formula & space group & case & functional & result \\
\hline
La2Ni2Au & Cmmm & - & DFT (PBEsol) & mean density of states in a window of roughly ±0.2 eV centred on E$_F$ 0.760 states/eV per atom \\
intermetallic MgTa$_2$Pt$_4$Zn & No. 166 & - & MS-PBEl & mean density of states in a window of roughly ±0.2 eV centred on E$_F$ 0.624 states/eV per atom \\
intermetallic LuCu$_2$ & No. 227 & same cell size and shape as LuIr$_2$ & r2SCAN meta-GGA & mean density of states in a window of roughly ±0.2 eV centred on E$_F$ 0.659 states/eV per atom; intraband plasma frequency ω$_p$ (isotropic average) 5.611 eV; bulk resistivity × MFP, directional mean 8.696 10⁻¹⁶ Ω m² \\
Hg3Cu7 & C2/m & -1.5% uniaxial strain along [001] & DFT (PBEsol) & mean density of states in a window of roughly ±0.2 eV centred on E$_F$ 0.275 states/eV per atom; uniaxial stress (+ tensile, − compressive) -2.244 GPa \\